Calculated properties

formula & space group & system & functional & result \\
\hline
RbMgSb & P4/nmm & - & DFT-PBEsol & C13 13.20 GPa; C33 31.59 GPa; C44 9.89 GPa; ν (Hill average) 0.242; longitudinal sound speed in the polycrystalline material 3.260 km s⁻¹; transverse elastic wave velocity in the polycrystal 1.901 km s⁻¹ \\
tetragonal Mo$_2$IrNi & P4/mmm & - & DFT-PBEsol & C13 228.3 GPa; C33 468.1 GPa; C44 188.8 GPa; ν (Hill average) 0.291; longitudinal sound speed in the polycrystalline material 6.075 km s⁻¹; transverse elastic wave velocity in the polycrystal 3.298 km s⁻¹ \\
rhombohedral MgZn$_4$S$_5$ & R3m & - & DFT-PBEsol & C13 45.02 GPa; C33 132.9 GPa; C44 23.90 GPa; ν (Hill average) 0.324; longitudinal sound speed in the polycrystalline material 5.508 km s⁻¹; transverse elastic wave velocity in the polycrystal 2.812 km s⁻¹ \\
chalcopyrite zinc silicon nitride & - & - & DFT-PBEsol & C13 167.7 GPa; C33 303.4 GPa; C44 171.5 GPa; ν (Hill average) 0.261; longitudinal sound speed in the polycrystalline material 8.673 km s⁻¹; transverse elastic wave velocity in the polycrystal 4.935 km s⁻¹ \\
tetragonal Na$_2$SrSbF & P4/mmm & - & DFT (LDA) & C13 16.03 GPa; C33 91.63 GPa; C44 24.40 GPa; ν (Hill average) 0.205; longitudinal sound speed in the polycrystalline material 4.475 km s⁻¹; transverse elastic wave velocity in the polycrystal 2.726 km s⁻¹ \\
CaScS2 & R-3m & - & HSE12s & C13 53.59 GPa; C33 147.8 GPa; C44 71.96 GPa; ν (Hill average) 0.218; longitudinal sound speed in the polycrystalline material 7.186 km s⁻¹; transverse elastic wave velocity in the polycrystal 4.316 km s⁻¹ \\
tetragonal Mg$_3$Zr & P4/mmm & - & DFT (r2SCAN) & C13 41.96 GPa; C33 67.37 GPa; C44 64.32 GPa; ν (Hill average) 0.237; longitudinal sound speed in the polycrystalline material 5.672 km s⁻¹; transverse elastic wave velocity in the polycrystal 3.328 km s⁻¹ \\
tetragonal InNi$_2$Sn & P4/mmm & - & hybrid DFT (HSE06) & C13 110.7 GPa; C33 174.4 GPa; C44 43.83 GPa; ν (Hill average) 0.367; longitudinal sound speed in the polycrystalline material 4.338 km s⁻¹; transverse elastic wave velocity in the polycrystal 1.990 km s⁻¹ \\
CaTaNO2 & P4/mmm & - & DFT (r2SCAN) & C13 100.3 GPa; C33 463.7 GPa; C44 106.5 GPa; ν (Hill average) 0.254; longitudinal sound speed in the polycrystalline material 7.496 km s⁻¹; transverse elastic wave velocity in the polycrystal 4.305 km s⁻¹ \\
tetragonal aluminum orthoniobate (AlNbO$_4$) & I4$_1$md & - & AM05 & C13 146.2 GPa; C33 437.5 GPa; C44 98.12 GPa; ν (Hill average) 0.293; longitudinal sound speed in the polycrystalline material 8.468 km s⁻¹; transverse elastic wave velocity in the polycrystal 4.586 km s⁻¹ \\
rhombohedral Zr$_2$GaN & R$\bar{3}$m & - & DFT (LDA) & C13 117.5 GPa; C33 243.8 GPa; C44 97.49 GPa; ν (Hill average) 0.278; longitudinal sound speed in the polycrystalline material 6.211 km s⁻¹; transverse elastic wave velocity in the polycrystal 3.444 km s⁻¹ \\
tetragonal Ti$_2$Pt$_2$GaSb & I$\bar{4}$2d & - & DFT-PBEsol & C13 124.1 GPa; C33 209.0 GPa; C44 72.87 GPa; ν (Hill average) 0.330; longitudinal sound speed in the polycrystalline material 4.779 km s⁻¹; transverse elastic wave velocity in the polycrystal 2.410 km s⁻¹ \\
rhombohedral Mo$_3$Co$_2$Cu$_3$ & R32 & at the lattice parameters of Mo$_3$Rh$_2$Cu$_3$ & DFT (r2SCAN) & C13 89.77 GPa; C33 318.5 GPa; C44 30.67 GPa; maximum site-projected spin moment 1.506 Bohr magnetons; ν (Hill average) 0.337; longitudinal sound speed in the polycrystalline material 4.837 km s⁻¹ \\
hexagonal YHI$_2$ & P6$_3$/mmc & - & rVV10 & C13 9.24 GPa; C33 36.34 GPa; C44 6.87 GPa; ν (Hill average) 0.269 \\
CdZrNi2 & P4/mmm & - & GAM & C13 72.16 GPa; C33 152.7 GPa; C44 61.61 GPa; direction-averaged Drude plasma frequency 4.716 eV; Drude ħω_p (ab-plane component) 4.682 eV; unscreened plasma frequency along c 4.784 eV \\
trigonal ZrSn$_2$Se$_6$ & P$\bar{3}$m1 & - & HSE06+D3(BJ) & C13 16.02 GPa; C33 46.55 GPa; C44 14.42 GPa; ν (Hill average) 0.238 \\
HfSn3S7Se & P3m1 & - & rVV10 & C13 14.64 GPa; C33 34.94 GPa; C44 9.41 GPa; ν (Hill average) 0.257 \\
tetragonal InTaNi$_2$ & P4/mmm & - & DFT-PBEsol & C13 118.3 GPa; C33 229.2 GPa; C44 47.34 GPa; ν (Hill average) 0.356; longitudinal sound speed in the polycrystalline material 4.403 km s⁻¹; transverse elastic wave velocity in the polycrystal 2.084 km s⁻¹ \\
tetragonal Ba$_2$Lu$_2$O$_5$ & P4/mmm & - & SOGGA & C13 62.62 GPa; C33 129.9 GPa; C44 39.41 GPa; ν (Hill average) 0.382 \\
tetragonal Ca$_2$ZnSn & P4/mmm & - & hybrid DFT (HSE06) & C13 30.74 GPa; C33 51.96 GPa; C44 35.08 GPa; ν (Hill average) 0.237; longitudinal sound speed in the polycrystalline material 4.078 km s⁻¹; transverse elastic wave velocity in the polycrystal 2.393 km s⁻¹ \\